First-principles data

Crystal & Symmetry & Case & Method & Result \\
\hline
Sc$_{2}$Al$_{3}$ & P4/m, no. 83 & - & PET-MAD-S 1.6 (machine-learned potential) & lowest q = 0 optical phonon frequency ν$_{opt}$ (minus sign if imaginary) 160.7 cm⁻¹ \\
Y$_{2}$Sc$_{6}$C & Fm$\bar{3}$m, no. 225 & - & SevenNet-0 (machine-learned potential) & lowest q = 0 optical phonon frequency ν$_{opt}$ (minus sign if imaginary) 75.57 cm⁻¹ \\
hcp Ru & P63/mmc & -2% uniaxial strain along [1-100] & PET-MAD-S 1.6 (machine-learned potential) & lowest q = 0 optical phonon frequency ν$_{opt}$ (minus sign if imaginary) 190.7 cm⁻¹ \\
NaAuBaTeSe & P2, no. 3 & -2.4% uniaxial strain along [010], other dimensions held & DFT-PBEsol & lowest q = 0 optical phonon frequency ν$_{opt}$ (minus sign if imaginary) 35.35 cm⁻¹; one-third of the trace of the high-frequency dielectric tensor 6.455; direction-averaged n(0) 2.541 \\
Mg$_{2}$SnZn$_{2}$Te$_{5}$ & Imm2, no. 44 & - & MACE-MPA-0 (machine-learned potential) & lowest q = 0 optical phonon frequency ν$_{opt}$ (minus sign if imaginary) 16.93 cm⁻¹ \\
CuGaTe2 & P-4m2 & - & DFT-r2SCAN & lowest q = 0 optical phonon frequency ν$_{opt}$ (minus sign if imaginary) 56.44 cm⁻¹ \\
Mg$_{2}$HfO$_{4}$ & Imma, no. 74 & - & DFT-r2SCAN & lowest q = 0 optical phonon frequency ν$_{opt}$ (minus sign if imaginary) 80.65 cm⁻¹; average lattice thermal conductivity at 300 K 15.93 W m⁻¹ K⁻¹; average lattice thermal conductivity of the isotopically pure crystal at 300 K 16.15 W m⁻¹ K⁻¹ \\
Ba$_{4}$RhP & C2/m, no. 12 & - & MACE-MPA-0 (machine-learned potential) & lowest q = 0 optical phonon frequency ν$_{opt}$ (minus sign if imaginary) 44.14 cm⁻¹ \\